Compound	Space group	System	Theory	Remark	Result
ordered Rb1.5K0.5BeF4	P-3m1	-	r2SCAN meta-GGA	-	hole effective mass mh* in the (001) plane 48 m₀; hole mass parallel to the c-axis 28 m₀
Ba3Ir2O7	I4/mmm	-	r2SCAN meta-GGA	-	normalized volume derivative of the magnetic moment, (V/M)(dM/dV) 1.79; bulk modulus under hydrostatic loading 140 GPa
C14H17N5O	P-1	-	r2SCAN+rVV10	-	energy separation ΔE to the next valence band 0.16 eV
SnTe2	P63mc	I substituting for Te (site 1 of 2), 1 in 16	rVV10	doubtful: it relaxed to a cell whose proportions differ from the given one's by over 8%	density of electronic states g(E) within roughly 0.4 eV on either side of the Fermi level 0.656 states/eV per atom
Sr3ZnPdO6	R-3c	zinc on the palladium site (Zn_{Pd}), in the growth environment that most promotes this defect	r2SCAN with HSE06 band edges	-	formation energy ΔEf with the Fermi level at the center of the bandgap 1.41 eV
Fr2HfCl6	P-3m1	-	PET-MAD-S 1.6 (machine-learned potential)	-	formation energy from the elements -2.32 eV/atom
Ta2SiO7	C2	-	r2SCAN+rVV10	-	volumetric mass density 6.78 g/cm³; energy relative to competing phases 16 meV atom⁻¹; cohesive energy Ec 7.24 eV/atom
La4Cd3Tl	R-3m	-	r2SCAN meta-GGA	-	μ_0M_s 0.092 T; electron spin polarisation at εF 22 %